Computed values

r²SCAN run on trigonal NaYbLuF₆ (space group P3) finished: volume of the conventional unit cell = 108.7 Å³, number of formula units Z = 1
r²SCAN run on orthorhombic Mg₅Cu₆Al (space group Immm) finished: volume of the conventional unit cell = 354.0 Å³, number of formula units Z = 2
PBE run on trigonal GeSi₃O₈ (space group P3) finished: volume of the conventional unit cell = 199.9 Å³, number of formula units Z = 1
r2SCAN+rVV10 run on Y4CuTe (space group Pnma) finished: volume of the conventional unit cell (Z = 4) = 633.8 Å³
r²SCAN run on Rb2Hf6N9 (space group R-3) finished: volume of the conventional unit cell (hexagonal axes, 51 atoms) = 784.4 Å³
r2SCAN+rVV10 run on tetragonal NaBa₈Ag₇Te₈F₈ (space group I-4m2) finished: volume of the conventional unit cell (64 atoms) = 1588 Å³
PBEsol+D3 run on gallium monophosphide finished: volume of the conventional unit cell = 160.9 Å³, number of atoms in the cell = 8, volume per atom = 20.12 Å³
r2SCAN+U run on triclinic Mn(BF₄)F (space group P-1) finished: volume of the conventional unit cell = 174.0 Å³, number of formula units Z = 2, volume per atom = 12.43 Å³
LDA run on fluorite-type AuGa₂ finished: volume of the conventional unit cell (Z = 4) = 219.1 Å³
vdW-DF2 run on lawrencite (FeCl2) (space group R-3m) finished: volume of the conventional unit cell (hexagonal axes) = 206.5 Å³, number of atoms in the cell = 9
PBEsol run on rhombohedral thallium bismuth diselenide (space group R-3m) finished: volume of the conventional unit cell (hexagonal axes) = 345.4 Å³, number of atoms in the cell = 12, volume per atom = 28.78 Å³
r2SCAN+rVV10 run on altaite (lead monotelluride) finished: volume of the conventional unit cell (Z = 4) = 273.4 Å³
PET-MAD-S 1.6 (machine-learned potential) run on rhombohedral MgAg₄Sb₂ (space group R-3m) finished: volume of the conventional unit cell (hexagonal axes) = 440.8 Å³, number of formula units Z = 3, volume per atom = 20.99 Å³
PBE run on GaAlSb2 (space group P-4m2) finished: volume of the conventional unit cell = 120.0 Å³, number of formula units Z = 1
PET-MAD-S 1.6+D3(BJ) (machine-learned potential) run on orthorhombic barium nitridoborate (space group P2₁2₁2₁) finished: volume of the conventional unit cell = 685.8 Å³, number of atoms in the cell = 36
SevenNet-0+D3(BJ) (machine-learned potential) run on rhombohedral CuBiSeTe (space group R-3m) finished: volume of the conventional unit cell (hexagonal axes) = 617.4 Å³, number of formula units Z = 6, volume per atom = 25.73 Å³
SevenNet-0 (machine-learned potential) run on tetragonal La₃Si₂N₃O₄ (space group I-4m2) finished: volume of the conventional unit cell (Z = 2) = 288.6 Å³, volume per atom = 12.03 Å³
rVV10 run on tetragonal V₂Se (space group P4/nmm) finished: volume of the conventional unit cell = 98.42 Å³, number of atoms in the cell = 6
LDA run on rutile tin(IV) oxide finished: volume of the conventional unit cell (Z = 2) = 73.14 Å³, volume per atom = 12.19 Å³
AM05 run on cubic AuZnGe (space group F-43m) finished: volume of the conventional unit cell (Z = 4) = 221.5 Å³
PBEsol run on CuMnS2 (space group R-3m) finished: volume of the conventional unit cell (hexagonal axes) = 188.2 Å³, number of atoms in the cell = 12, volume per atom = 15.68 Å³
HSE06+D3 run on α-platinic oxide (space group P6₃mc) finished: volume of the conventional unit cell = 68.70 Å³, number of atoms in the cell = 6, volume per atom = 11.45 Å³
r2SCAN+rVV10 run on trigonal ordered HgSe₀.₂S₀.₈ (space group P3m1) finished: volume of the conventional unit cell = 525.4 Å³, number of atoms in the cell = 20, volume per atom = 26.27 Å³
rVV10 run on trigonal Ge₂Bi₂Te₅ finished: volume of the conventional unit cell (Z = 1) = 293.3 Å³
HSEsol run on cubic nickel(II) chromite (space group Fd-3m) finished: volume of the conventional unit cell (56 atoms) = 556.6 Å³
MACE-MPA-0 (machine-learned potential) run on zinc-blende ZnS finished: volume of the conventional unit cell = 161.7 Å³, number of formula units Z = 4
r²SCAN run on damiaoite (PtIn₂) finished: volume of the conventional unit cell (Z = 4) = 262.7 Å³
SCAN+rVV10 run on hexagonal MoNiGe (space group P-6m2) finished: volume of the conventional unit cell (3 atoms) = 39.48 Å³
r²SCAN run on monoclinic MgHf₂S₄ (space group C2/m) finished: volume of the conventional unit cell = 275.5 Å³, number of atoms in the cell = 14
HSE06 run on tetragonal CaFeCoC₂ (space group I-4m2) finished: volume of the conventional unit cell = 114.2 Å³, number of atoms in the cell = 10, volume per atom = 11.42 Å³
HSE06 run on trigonal Zn₂Ga₂Sn (space group P-3m1) (remark: doubtful: it relaxed to a cell whose proportions differ from the given one's by over 8%) finished: volume of the conventional unit cell = 102.4 Å³, number of formula units Z = 1
r²SCAN run on SiSn (space group I-4m2) finished: volume of the conventional unit cell = 86.31 Å³, number of formula units Z = 2